First-principles data

## Ca$_5$PdAg$_4$ in P4/mmm, No. 123
DFT-LDA results
volume of the conventional unit cell (10 atoms): 221.8 Å³

## BaRu2SbP in I4mm
PET-OMAD-S (machine-learned potential) results
volume of the conventional unit cell (Z = 2): 215.0 Å³

## Ag$_2$HgGeSeS$_3$ in Cm, No. 8
r2SCAN meta-GGA results
volume of the conventional unit cell: 382.1 Å³
number of formula units Z: 2
volume per atom: 23.88 Å³

## Ta$_3$WRe$_4$ in Im$\bar{3}$m, No. 229
DFT (PBE) results
volume of the conventional unit cell (Z = 2): 259.2 Å³
volume per atom: 16.20 Å³

## Ti3W5Ru2 in P4/mmm
r2SCAN meta-GGA results
volume of the conventional unit cell (10 atoms): 153.4 Å³

## ErBiW2O9 in Pnma
optB86b-vdW results
volume of the conventional unit cell (Z = 4): 709.8 Å³

## MgZn$_2$P$_2$ in P$\bar{3}$m1, No. 164
r2SCAN meta-GGA results
volume of the conventional unit cell: 86.34 Å³
number of atoms in the cell: 5

## Cu$_2$ZnSnSeSTe$_2$ in Cm, No. 8
r2SCAN meta-GGA results
volume of the conventional unit cell (Z = 2): 398.8 Å³